Q: What does r²SCAN give for Mg₂LuNbO₆ (R3, No. 146)?
A: The unit cell volume (hexagonal axes, Z = 3) is 342.6 Å³.

Task: estimate the r2SCAN+U result for RbFeF₃ (Cmmm, No. 65).
Answer: unit cell volume 145.2 Å³, number of atoms in the cell 10 and volume per atom 14.52 Å³

Task: estimate the GGA-PBEsol result for Eu2SiN2O2 (P-3m1).
Answer: unit cell volume 109.5 Å³ and number of atoms in the cell 7

Task: estimate the AM05 result for CrB-type ScSi (Cmcm).
Answer: unit cell volume 140.8 Å³ and number of formula units Z 4

Q: What does EAM (force field) give for Pt₂Cu (P3̄m1, No. 164)?
A: The unit cell volume is 41.06 Å³, the number of formula units Z is 1 and the volume per atom is 13.69 Å³.

Task: estimate the GGA-PBEsol result for Li₂Ni₃SbO₈ (R3̄m, No. 166).
Answer: unit cell volume (hexagonal axes) 423.0 Å³ and number of formula units Z 3

Q: What does PET-OMat-S (machine-learned potential) give for Hf₂ZrTiN₄ (C2/m, No. 12)?
A: The unit cell volume is 181.7 Å³, the number of formula units Z is 2 and the volume per atom is 11.36 Å³.

Q: What does GGA-PBEsol give for PtGe₄ (P4/nbm, No. 125)?
A: The unit cell volume is 176.0 Å³ and the number of atoms in the cell is 10.

Task: estimate the GGA-PBEsol result for K₆O₂S (P3̄1m, No. 162).
Answer: unit cell volume 269.6 Å³ and number of formula units Z 1

Task: estimate the r²SCAN result for Lu2HfZrAuTl3 (P4mm).
Answer: unit cell volume (Z = 1) 182.2 Å³ and volume per atom 22.78 Å³

Q: What does r²SCAN give for MgIn2Te4 (I-4)?
A: The unit cell volume (Z = 2) is 506.5 Å³.

Q: What does r²SCAN give for Nb₄B₂GeSe (P6̄m2, No. 187)?
A: The unit cell volume (8 atoms) is 120.1 Å³.

Q: What does MACE-MPA-0 (machine-learned potential) give for alpha-MgH₂ (P4₂/mnm, No. 136)?
A: The unit cell volume (6 atoms) is 60.82 Å³.

Task: estimate the r²SCAN result for Ir2Ni2Cu2AlGa5 (I4mm).
Answer: unit cell volume (24 atoms) 311.4 Å³

Task: estimate the r2SCAN+rVV10 result for perovskite DyGaO₃.
Answer: unit cell volume 218.0 Å³ and number of formula units Z 4

Task: estimate the r2SCAN+rVV10 result for ScMo (Pm3̄m, No. 221).
Answer: unit cell volume 37.08 Å³ and number of formula units Z 1